{"compound": "monoclinic Ag2As2Cs3K", "space_group": "Pm, monoclinic", "system": "using the Cs3KAg2P2 cell parameters", "method": "DFT (r2SCAN)", "remark": "doubtful", "electron effective mass m* [m₀]": 0.37}
{"compound": "orthorhombic IrMoPt", "space_group": "Imm2, orthorhombic", "method": "DFT (r2SCAN)", "imaginary part of the interband dielectric function at 3 eV": 32, "imaginary part of the interband dielectric function at 5 eV": 9.7}
{"compound": "La2Pd8As", "space_group": "Amm2", "method": "DFT (r2SCAN)", "enthalpy of formation [eV/atom]": -0.76}
{"compound": "triclinic FeMnO6Ti2", "space_group": "P1, triclinic", "method": "hybrid DFT (HSE06)", "highest Mn on-site moment magnitude within atom-centered spheres [μB]": 4.15, "highest Fe on-site moment magnitude within atom-centered spheres [μB]": 3.42}
{"compound": "tetragonal Ga2Rh3W", "space_group": "P4/mmm, tetragonal", "method": "DFT (r2SCAN)", "Re(ε) at 633 nm": -2.8, "imaginary dielectric function ε2(633 nm)": 27}
{"compound": "orthorhombic CNY4", "space_group": "Imma, orthorhombic", "method": "DFT (r2SCAN)", "electron-phonon coupling parameter λep": 0.30, "percentage of the electron-phonon coupling constant λ from the three lowest branches [%]": 9, "superconducting transition temperature [K]": 0.00, "superconducting critical temperature Tc (anisotropic calculation) [K]": 0.00, "electronic heat capacity coefficient renormalised by electron-phonon coupling [mJ/(K² mol of formula units)]": 11, "spin-summed density of states at the Fermi energy [per eV per atom]": 0.58}
{"compound": "orthorhombic CNbV", "space_group": "Cmmm, orthorhombic", "method": "HISS", "DOS within ~0.2 eV of EF [states/eV per atom]": 0.383}
{"compound": "hexagonal Ga6ScZr2", "space_group": "P6/mmm, hexagonal", "method": "DFT (r2SCAN)", "G [GPa]": 65.6, "Young's modulus [GPa]": 163, "Poisson's ratio ν": 0.24, "D_calc [g/cc]": 6.68, "bulk modulus (K) [GPa]": 101, "Ranganathan–Ostoja-Starzewski anisotropy index": 0.44}